Simulation summary

compound & space group & method & remark & net magnetic moment μ [μB per atom] \\
\hline
SnV$_4$N$_2$Se & P$\bar{6}$m2 & MS2 & - & 0.3 \\
MnCa$_4$N$_4$ & P$\bar{1}$ & DFT-r2SCAN & - & 0.0 \\
CrTa2S6 & C2/m & DFT-r2SCAN & the magnetic order is undecided & 0.3 \\
PaVO4 & Cmmm & DFT-r2SCAN & - & 0.3 \\
HfScN$_2$ & R$\bar{3}$m & DFT-r2SCAN & - & 0.0 \\
Zn$_5$La$_6$Sb & Cmmm & DFT-r2SCAN & - & 0.0 \\
ZnPt$_5$Ni$_2$Y$_2$ & P4/mbm & DFT-r2SCAN & - & 0.1 \\
SrHfO3 & Pnma & DFT-HSE06 & - & 0.0 \\